Simulation summary

formula, symmetry, method, result
In-Sn compound InSn3, "I4/mmm, no. 139", HSE06 hybrid DFT, volume of the conventional unit cell 216.9 Å³; number of atoms in the cell 8
Ti4Ge7TcF32, Pm, r²SCAN+U+rVV10, volume of the conventional unit cell 632.7 Å³; number of formula units Z 1
HfZr2Se5S, Cm, rVV10, volume of the conventional unit cell 459.3 Å³; number of formula units Z 2
Ga2Al3AsSb4, "R3m, no. 160", DFT (PBEsol), "volume of the conventional unit cell (hexagonal axes, 30 atoms) 832.0 Å³"
Au2MoO6 (gold molybdenum oxide), "P42/mnm, no. 136", r2SCAN meta-GGA, volume of the conventional unit cell (18 atoms) 231.1 Å³; volume per atom 12.84 Å³
AgCuAsO4, "I-4, no. 82", r2SCAN meta-GGA, volume of the conventional unit cell (14 atoms) 189.1 Å³
CsCl-type MgAg, -, PBEsol+D3(BJ), volume of the conventional unit cell (Z = 1) 33.46 Å³
Y6InBiC2 (yttrium indium bismuth carbide), "Fm-3m, no. 225", HSE12, volume of the conventional unit cell 940.0 Å³; number of atoms in the cell 40
Ca-Nb-Pd compound Ca3NbPd12, "P4/mmm, no. 123", r2SCAN meta-GGA, volume of the conventional unit cell (Z = 1) 265.8 Å³; volume per atom 16.61 Å³
AlGa2P2Sb, "Cm, no. 8", vdW-DF-C09, volume of the conventional unit cell 279.3 Å³; number of atoms in the cell 12
RbCrTe2O8, "P-3, no. 147", HSE06 hybrid DFT, volume of the conventional unit cell (Z = 1) 212.1 Å³
Bi8Se9 (bismuth selenide), "R-3m, no. 166", rev-vdW-DF2, volume of the conventional unit cell (hexagonal axes) 1558 Å³; number of formula units Z 3
Rh-Co-Ru compound Rh3Co4Ru5, "C2, no. 5", DFT (PBEsol), volume of the conventional unit cell (Z = 2) 296.8 Å³; volume per atom 12.37 Å³
CuBiH4 (copper bismuth hydride), "Cmmm, no. 65", optB88-vdW, volume of the conventional unit cell (Z = 2) 138.3 Å³; volume per atom 11.53 Å³
LiCdPS4, "I-4, no. 82", DFT (PBEsol), volume of the conventional unit cell (Z = 2) 321.1 Å³
Ba3Mg2Ga2, Pbcm, r2SCAN meta-GGA, volume of the conventional unit cell 958.4 Å³; number of formula units Z 4; volume per atom 34.23 Å³
Pd2Be3B, R-3m, DFT-LDA, volume of the conventional unit cell (hexagonal axes) 165.1 Å³; number of formula units Z 3
CaRu2P2 (calcium ruthenium phosphide), "I4/mmm, no. 139", r²SCAN+rVV10, volume of the conventional unit cell 159.1 Å³; number of atoms in the cell 10
WTeS, R3m, rev-vdW-DF2, "volume of the conventional unit cell (hexagonal axes, Z = 6) 389.2 Å³; volume per atom 21.62 Å³"
beta-antimony telluride, "C2/m, no. 12", PET-OMat-S+D3(BJ) (machine-learned potential), volume of the conventional unit cell 621.1 Å³; number of atoms in the cell 20
W2SiGe, "Cmmm, no. 65", r2SCAN meta-GGA, volume of the conventional unit cell 119.3 Å³; number of formula units Z 2; volume per atom 14.91 Å³
SnCdTe2 (tin cadmium telluride), "P4/mmm, no. 123", PBEsol+D3(BJ), volume of the conventional unit cell (Z = 1) 109.8 Å³
(PH4)(HF2), "P-421m, no. 113", r2SCAN meta-GGA, volume of the conventional unit cell (16 atoms) 149.0 Å³
Hf2WGeO8, "P2, no. 3", DFT (PBEsol), volume of the conventional unit cell (12 atoms) 164.0 Å³; volume per atom 13.67 Å³